Computed values

In5P2AsBi2 in Cm, No. 8 / r²SCAN / unit-cell volume (Z = 2): 617.0 Å³
Cr5Se4 in I4/m, No. 87 / GGA-PBEsol / unit-cell volume (18 atoms): 269.0 Å³ / volume per atom: 14.95 Å³
MnPd15Zn4 in P4/mmm, No. 123 / r²SCAN / unit cell volume (Z = 1): 291.6 Å³
Ag3Al in P63/mmc, No. 194 / r²SCAN / unit-cell volume (8 atoms): 133.2 Å³ / volume per atom: 16.65 Å³
Sn3Si2C3 in Amm2, No. 38 / GGA-PBE / unit cell volume: 296.6 Å³ / number of formula units Z: 2 / volume per atom: 18.54 Å³
LuWO4 in C2/c, No. 15 / PET-OMAD-S (machine-learned potential) / volume of the conventional unit cell: 284.8 Å³ / number of formula units Z: 4 / volume per atom: 11.87 Å³
Sc10Ge3Sb3 in P-62m, No. 189 / r²SCAN / unit cell volume: 343.8 Å³ / number of atoms in the cell: 16 / volume per atom: 21.49 Å³
NaAg2AlF6 in Fm-3m / PET-MAD-S 1.6 (machine-learned potential) / conventional cell volume: 490.8 Å³ / number of formula units Z: 4
Y2Ir in Pnma, No. 62 / r²SCAN / volume of the conventional unit cell: 293.8 Å³ / number of formula units Z: 4
Cs2RhF5 in P4/mmm / SevenNet-0 (machine-learned potential) / volume of the conventional unit cell: 181.3 Å³ / number of atoms in the cell: 8
FeSn2O2Cl2 in C2/m / r2SCAN+U+rVV10 / conventional cell volume: 272.2 Å³ / number of atoms in the cell: 14
Co5PdMn2 in R3m, No. 160 / SevenNet-l3i5 (machine-learned potential) / volume of the conventional unit cell (hexagonal axes, Z = 3): 276.8 Å³ / volume per atom: 11.53 Å³